First-principles data

formula; symmetry; method; result
V3MoSe2Te6; P3m1; SCAN+rVV10; unit cell volume (12 atoms) 291.0 Å³
AlCuTa; P4/nmm, No. 129; r2SCAN+SOC; "unit cell volume 91.76 Å³; number of atoms in the cell 6"
β-nickel monoaluminide; -; EAM (force field); "unit cell volume 22.71 Å³; number of formula units Z 1; volume per atom 11.36 Å³"
Ge2SSnTe2; P-3m1, No. 164; MS2; "unit cell volume 150.1 Å³; number of formula units Z 1"
rhombohedral graphite (carbon); -; r2SCAN+rVV10; "unit cell volume (hexagonal axes) 52.43 Å³; number of atoms in the cell 6"
BaSiCl6; Fm-3m; DFT (PBEsol); "unit cell volume 1126 Å³; number of atoms in the cell 32; volume per atom 35.18 Å³"
chalcopyrite ZnGeSb2; I-42d; HSEsol; "unit cell volume 443.4 Å³; number of atoms in the cell 16"
Ge2Pt5; P63cm, No. 185; DFT (r2SCAN); "unit cell volume (42 atoms) 692.6 Å³; volume per atom 16.49 Å³"
HfRh; Pm-3m; HSE06+D3; "unit cell volume 33.18 Å³; number of formula units Z 1"
SSeSi; I212121, No. 24; PET-OMAD-S (machine-learned potential); unit cell volume (12 atoms) 283.3 Å³
Li5NbSi2O9; P1; DFT (r2SCAN); "unit cell volume 189.2 Å³; number of formula units Z 1; volume per atom 11.13 Å³"
Br2Cl2Hg2Zn; C2, No. 5; r2SCAN+rVV10; "unit cell volume 382.8 Å³; number of formula units Z 2"